compound; symmetry; functional; result
cubic Ga2Zn; No. 225; DFT (LDA); "volume of the conventional unit cell 209.9 Å³; number of formula units Z 4"
tetragonal BaNa2Np2O7; No. 139; DFT (r2SCAN); unit-cell volume (24 atoms) 373.9 Å³
tetragonal Ca2O6RuZr; No. 87; DFT-PBEsol; cell volume V (20 atoms) 242.0 Å³
cubic AlSiW6; No. 200; SevenNet-0 (machine-learned potential); "volume of the unit cell 123.6 Å³; number of formula units Z 1"
tetragonal C2Ge3La2SiW4; No. 107; HISS; "unit-cell volume 396.6 Å³; number of formula units Z 2; volume per atom 16.52 Å³"
Sr4In2Ga; R-3m; r2SCAN+D4; unit cell volume (hexagonal axes, Z = 3) 769.2 Å³
orthorhombic AlCrO4Zn; No. 74; hybrid DFT (HSE06); "unit cell volume 276.1 Å³; number of atoms in the cell 28"
orthorhombic ZnSiN2; Pna21; CHGNet 0.3.0 (machine-learned potential); cell volume V (16 atoms) 169.0 Å³
tetragonal ordered Sr0.8Ca0.2Te; No. 139; DFT (r2SCAN); "volume of the unit cell 734.1 Å³; number of atoms in the cell 20"
tetragonal AlSr; No. 139; DFT (r2SCAN); cell volume V (Z = 8) 488.1 Å³
half-Heusler PdSbSc; -; DFT-PBEsol; cell volume (Z = 4) 249.0 Å³
ZnGa2GeO6; P-3m1; PBEsol+U+D3(BJ); "cell volume 108.7 Å³; number of atoms in the cell 10; volume per atom 10.87 Å³"
orthorhombic CoCu2I4; No. 42; MACE-MPA-0 (machine-learned potential); cell volume (28 atoms) 889.2 Å³
rhombohedral HMnTi; No. 146; DFT (r2SCAN); "conventional cell volume (hexagonal axes) 297.5 Å³; number of formula units Z 9; volume per atom 11.02 Å³"
monoclinic AlO8Te2V; No. 14; HSE06+D3; "volume of the conventional unit cell 601.0 Å³; number of atoms in the cell 48; volume per atom 12.52 Å³"
tetragonal NbP; No. 109; MACE-MPA-0 (machine-learned potential); "conventional cell volume 124.3 Å³; number of atoms in the cell 8"
triclinic AuLu3O6; No. 2; SevenNet-l3i5 (machine-learned potential); "volume of the unit cell 130.5 Å³; number of formula units Z 1"
rhombohedral IrNi3Sc2; No. 166; DFT (r2SCAN); cell volume (hexagonal axes, 18 atoms) 255.0 Å³
hexagonal Cu6InPt; No. 187; PET-OMat-S (machine-learned potential); "unit cell volume 108.0 Å³; number of atoms in the cell 8"
Cr4ZnSiC2; P-6m2; DFT-PBE; "unit cell volume (Z = 1) 86.74 Å³; volume per atom 10.84 Å³"
tetragonal IrKSb; No. 129; r2SCAN+rVV10; unit cell volume (Z = 2) 160.0 Å³
ScMo2O6; P21/c; r2SCAN+rVV10; "unit-cell volume 202.7 Å³; number of formula units Z 2; volume per atom 11.26 Å³"
tetragonal Mn3Se5Si; No. 119; r2SCAN+rVV10; "unit cell volume 384.8 Å³; number of formula units Z 2"
B20 PtAl; P213; DFT-PBEsol; "unit cell volume 115.4 Å³; number of atoms in the cell 8"
tetragonal PbTe2Zn; No. 123; DFT (r2SCAN); "unit cell volume 118.5 Å³; number of atoms in the cell 4; volume per atom 29.62 Å³"
cubic BaLaO6Sc2; No. 225; OFR2; cell volume (Z = 4) 547.0 Å³
orthorhombic Br4HgLi2; No. 40; hybrid DFT (HSE06); "volume of the conventional unit cell 845.7 Å³; number of atoms in the cell 28"
tetragonal Al2CTe; No. 122; DFT (r2SCAN); "cell volume V 298.2 Å³; number of atoms in the cell 16"
orthorhombic Ge; No. 63; GFN1-xTB (tight binding); "volume of the unit cell 194.8 Å³; number of atoms in the cell 8"
monoclinic AsPd2Te; No. 14; PET-OMat-S (machine-learned potential); "unit cell volume 318.5 Å³; number of formula units Z 4; volume per atom 19.91 Å³"
Sc2CuAg2; I4/mmm; hybrid DFT (HSE06); "cell volume 183.9 Å³; number of formula units Z 2"
monoclinic Ag2AuPd5; No. 10; OFR2; cell volume (Z = 1) 123.2 Å³